Simulation summary

Within HSE06 with spin–orbit coupling, electrons in Ba3 C3 N3 Rh1 (space group #176) is found to have a maximum S²σ/τ at 300 K of 3.8 ×10¹⁰ W/(m K² s), a maximum S²σ/τ at 600 K of 10 ×10¹⁰ W/(m K² s) and a maximum S²σ/τ at 900 K of 17 ×10¹⁰ W/(m K² s).